Ag2BeSiSe4 (I-4) was studied in r²SCAN, where its net magnetic moment equals 0.00 μB per formula unit.

CaPbFeAlO$_{5}$ (P2$_{1}$2$_{1}$2$_{1}$, orthorhombic) was studied in r²SCAN+U, where its net magnetic moment equals 0.00 μB per formula unit.

Sr2RuO5 (C2) was studied in r²SCAN, where its net magnetic moment equals 0.00 μB per formula unit.

Within r²SCAN, Fe$_{5}$Al$_{2}$ (R$\bar{3}$m, rhombohedral) is found to have a net magnetic moment of 11.52 μB per formula unit.

Within GGA-PBEsol, NdTaO4 (P21) (remark: 4f moments left out) is found to have a net magnetic moment of 0.00 μB per formula unit.

half-Heusler LiMgP was studied in r²SCAN, where its net magnetic moment equals 0.00 μB per formula unit.

CoPd$_{5}$Cu$_{6}$Sn$_{4}$ (Fmmm, orthorhombic) was studied in r²SCAN (remark: another spin order may be lower), where its net magnetic moment equals 1.73 μB per formula unit.

Within r²SCAN, B$_{6}$P (Cmcm, orthorhombic) is found to have a net magnetic moment of 0.00 μB per formula unit.

LiFe$_{6}$Si$_{4}$ (R$\bar{3}$m, rhombohedral) was studied in LAK (remark: another spin order may be lower), where its net magnetic moment equals 13.50 μB per formula unit.

Rb$_{2}$CuP (Cmcm, orthorhombic) was studied in GGA-PBE, where its net magnetic moment equals 0.00 μB per formula unit.

LiMnN (P4/nmm, tetragonal) was studied in r²SCAN+rVV10, where its net magnetic moment equals 0.00 μB per formula unit.

Sr$_{15}$SnW$_{8}$O$_{40}$ (P1, triclinic) was studied in r²SCANh, where its net magnetic moment equals 0.00 μB per formula unit.

Ca$_{16}$HgTi$_{15}$O$_{48}$ (P$\bar{1}$, triclinic) was studied in r²SCANh, where its net magnetic moment equals 0.00 μB per formula unit.

Within GGA-PBEsol, Ti$_{4}$CrAlN$_{2}$ (P$\bar{6}$m2, hexagonal) (remark: another spin order may be lower) is found to have a net magnetic moment of 2.45 μB per formula unit.

Within GGA-PBE, ZrCuSn (F-43m) is found to have a net magnetic moment of 0.00 μB per formula unit.

HgAu$_{2}$SiTe$_{4}$ (I$\bar{4}$, tetragonal) was studied in r²SCAN+rVV10, where its net magnetic moment equals 0.00 μB per formula unit.

Within GAM, ZrHf2Ta2Co (I-4m2) (remark: another spin order may be lower) is found to have a net magnetic moment of 0.66 μB per formula unit.

Within GGA-PBEsol, CsCl-type LuIr is found to have a net magnetic moment of 0.00 μB per formula unit.

Hf$_{2}$AlSi$_{2}$ (P4/mbm, tetragonal) was studied in r²SCAN, where its net magnetic moment equals 0.00 μB per formula unit.

Cu$_{27}$Se$_{16}$ (P2, monoclinic) was studied in r²SCAN, where its net magnetic moment equals 0.00 μB per formula unit.

LiMnNiSi (F-43m) was studied in r²SCAN, where its net magnetic moment equals 4.0 μB per formula unit.

Within r²SCAN, Ho$_{2}$Mo$_{2}$C$_{3}$ (C2/m, monoclinic) (remark: 4f moments left out) is found to have a net magnetic moment of 0.00 μB per formula unit.

Within r²SCAN, C15 CaIr$_{2}$ (Fd$\bar{3}$m, cubic) is found to have a net magnetic moment of 0.4 μB per formula unit.

ZrTi2Si (P42/n) was studied in r²SCAN, where its net magnetic moment equals 0.00 μB per formula unit.